monoclinic CuAg3O2 (C2/m) by DFT (r2SCAN) -> cell volume (12 atoms) 177.0 Å³, volume per atom 14.75 Å³
monoclinic Ca8Cu3Ni (Pm) by DFT (PBEsol) -> cell volume (Z = 1) 345.6 Å³
ST12 silicon by optPBE-vdW -> cell volume (12 atoms) 224.3 Å³, volume per atom 18.69 Å³
rhombohedral In2Ga3Sb5 (R3m) by DFT (PBEsol) -> cell volume (hexagonal axes) 930.1 Å³, number of formula units Z 3
Co3Ni2AgSb6 (R-3) by PET-OMat-S (machine-learned potential) -> cell volume (hexagonal axes, Z = 3) 656.5 Å³
tetragonal CeTa2Si2N (P4/mmm) by DFT (PBE) -> cell volume (Z = 1) 100.3 Å³
tetragonal Nb5WV4 (P4/mmm) by DFT (PBEsol) -> cell volume (Z = 1) 155.5 Å³
hexagonal Ce3Al by DFT (r2SCAN) -> cell volume (8 atoms) 211.4 Å³
hexagonal YHBr2 (P63/mmc) by HSE06+D3 -> cell volume (Z = 2) 180.9 Å³
orthorhombic Pb2S3 (Pnma) by r²SCAN+rVV10 -> cell volume 487.4 Å³, number of atoms in the cell 20, volume per atom 24.37 Å³
orthorhombic SrUV2O6 (Pmn21) by DFT (r2SCAN) -> cell volume (Z = 2) 233.6 Å³
tetragonal ScNi2P2 (I4/mmm) by r²SCAN+rVV10 -> cell volume 128.0 Å³, number of atoms in the cell 10